Simulation summary

r2SCAN predicts that EuCuBi (P63/mmc) has a cell volume of 157.4 Å³ and a number of atoms in the cell of 6. r2SCAN+U gives CaFeVO5 (P-1) a cell volume of 196.0 Å³ and a number of atoms in the cell of 16. r2SCAN predicts that EuAg2InS4 (I-42m) has a cell volume (Z = 2) of 360.3 Å³ and a volume per atom of 22.52 Å³. PBEsol gives BaMgCdGe2 (F222) a cell volume (20 atoms) of 482.0 Å³ and a volume per atom of 24.10 Å³.